Simulation summary

## ordered AgI0.5Cl0.5 in I-42d, No. 122
r2SCAN+rVV10 results
formation enthalpy: -0.4 eV atom⁻¹

## SrCuScTe2Se in Cmcm
r2SCAN+rVV10 results
Te 5p orbital occupancy per atom: 4.9
centre of gravity of the occupied Te 5p states with respect to the top of the valence band: -2.74 eV
Se 4p orbital occupancy per atom: 5.0
centre of gravity of the occupied Se 4p states with respect to the top of the valence band: -3.64 eV

## RbBiCuCl6 in C2
r2SCAN+rVV10 results
distance to the convex hull: 53 meV/atom
E_coh: 3.02 eV atom⁻¹
crystal density: 3.45 g/cm³
formation energy with SOC: -1.262 eV atom⁻¹

## BaU2Te5 in I4/mcm, No. 140
r2SCAN+rVV10 shifted to the HSE06 gap results
refractive index in the long-wavelength limit: 3.74
ε∞: 14.0
n at 589 nm: 3.41
birefringence in the long-wavelength limit: 0.686
optical anisotropy Δn (589 nm): 0.418
photon energy hν at the 1 per micron onset of direct absorption: 0.85 eV

## MnFeSi in P3m1, No. 156
r2SCAN + SOC results
magnetic anisotropy constant K: -0.16 MJ/m³
magnetocrystalline energy: -0.021 meV per magnetic atom
spin-only magnetisation: 0.36 T

## C9H8ClNO3 in P-1, No. 2, at 3 GPa
GW (G₀W₀@r2SCAN) results
computed direct band gap: 5.372 eV

## beta-USi2, (11-20)-oriented surface, 8.0 Å film
HSE06 results
remark: doubtful: the cells may be in different spin or electronic states, so their differences needn't come from the stated change
magnetic moment per atom: 0.8 Bohr magnetons per atom

## CaYRh2Ga in Imm2, No. 44, (001)-oriented surface, Y-terminated, with Rh2Ga beneath
r²SCAN results
WF: 2.5 eV

## rutile ZnF2 in P42/mnm, neutral Zn vacancy, Zn-rich
r²SCAN results
unrelaxed formation energy E_f: 9.70 eV
ΔM_tot: 2 μ_B

## ScRh3Zn2 in P-3m1
r²SCAN results
cell volume per atom: 14 Å3/atom

## YPt2Al5 in Immm, No. 71
r²SCAN results
Y 4d orbital occupancy per atom: 1.9
centroid of the occupied Y 4d PDOS (EF = 0): -2.65 eV
Pt 5d orbital occupancy per atom: 9.0
centroid of the occupied Pt 5d PDOS (EF = 0): -4.65 eV
Al 3p orbital occupancy per atom: 2.2
centroid of the occupied Al 3p PDOS (EF = 0): -4.03 eV

## ordered Cs0.5K0.5MgSb0.25As0.75 in I4mm, No. 107, +1.5% biaxial strain in the (001) plane, other dimensions held
PET-OMAD-S (machine-learned potential) results
lowest ω_opt(Γ) (< 0 if imaginary): 50.59 cm-1

## La2TlGe2 in P4/mbm
r²SCAN results
density of states at the Fermi energy including spin-orbit interaction: 0.44 per eV per atom

## PdPt2Sb2 in R-3m, No. 166, -2% uniaxial strain along [11-20]
SG4 results
electronic density of states near the Fermi level (within about 0.2 eV): 0.361 states/eV per atom
ΔE vs. the undeformed cell: 1.358 meV/atom
uniaxial stress (tension positive): -1.107 GPa

## 1T-TiSe2
r2SCAN+rVV10 results
real part of the dielectric function at 633 nm: -2.5
imaginary relative permittivity (2nk) at 633 nm: 11

## TbFe2Al in P-3m1, No. 164
r²SCAN results
remark: 4f moments left out
highest magnetic moment on any atom: 2.69 μ_B
saturation magnetization: 0.75 T
absolute value of the spin polarization at EF: 28 %
min(E_non-FM) − EFM: 11 meV per magnetic atom

## Y2Ni6B in Fm-3m, No. 225
PBEsol results
lowest ω_opt(Γ) (< 0 if imaginary): 80.91 cm-1

## Fe5Sn in C2/m, No. 12
r²SCAN results
K0: 153 GPa

## ordered CdSiAs0.5P1.5 in C2, No. 5
r²SCAN results
powder SHG coefficient: 72.3 pm/V
maximum SHG coefficient d for parallel pump and harmonic polarizations: 101 pm/V
Miller's delta: 0.099 pm/V

## Y3IrI3 in P21/m, No. 11
r2SCAN+rVV10 results
formation enthalpy: -1.3 eV atom⁻¹

## GdAuSnTe3 in Cmcm, No. 63
r2SCAN+rVV10 results
magnetic moment per atom: 0.0 Bohr magnetons per atom

## Y2PdPt3Ge4 in P-4m2, No. 115
r²SCAN results
ε″ (interband, 3 eV): 9.7
ε″ (interband, 5 eV): 7.6

## K3LaSc2Te6 in C2/m, No. 12
r2SCAN+rVV10 results
computed Eg (direct): 1.92 eV
computed band gap with SOC: 1.12 eV

## tetragonal CuAl2(110) deposited on hexagonal AuSn(10-11)
r2SCAN+rVV10 results
work of separation W_sep: 1.92 J m⁻²
minimum atom–atom distance between film and substrate: 2.48 Å
contact potential Vc: -0.21 eV

## ZrVO4 in I41/a
r2SCAN+U results
average net Bader charge per Zr atom: 2.72 e
average net Bader charge per V atom: 2.19 e
average net Bader charge per O atom: -1.23 e

## CdSnZn2Te4 in I-4, No. 82, -1.5% uniaxial strain along [001]
r²SCAN results
remark: without LO-TO splitting
ω_max(Γ): 171 cm-1

## (YxLa1−x)2O3 (x = 0.375) in Ia-3, No. 206, random mixed crystal
HSE06 results
computed energy gap: 5.0 eV

## MgTeO4 in P2/c
r²SCAN results
electron polaron coupling constant α: 1.50
e⁻ polaron binding energy: 114 meV
electron polaron effective mass: 0.52 m_0
Frohlich coupling strength for holes: 5.40
hole polaron stabilization energy: 440 meV
effective LO phonon energy ħω_LO: 75 meV

## Zr2At3Br3 in P-62m, No. 189
r2SCAN+rVV10 results
distance to the convex hull: 15 meV/atom
crystal density: 5.86 g/cm³
formation energy with SOC: -1.124 eV atom⁻¹

## Bi6ZnO7(PO4)2 in C2, No. 5, fluorine substitutional on oxygen, site 4c at 0.07 0.91 0.71
r2SCAN with HSE06 band edges results
ε(+1/-1) − Ev: 3.66 eV
Ec − ε(+1/-1): 0.40 eV

## KCu2P2S6 in C2/m, No. 12
r2SCAN+rVV10 results
magnetic moment per atom: 0.0 Bohr magnetons per atom

## MgBeS2 in Cm, No. 8
r²SCAN results
Frohlich coupling strength for holes: 1.52
hole polaron stabilization energy: 97 meV
polaron mass for holes: 1.4 m_0
effective LO phonon energy ħω_LO: 62 meV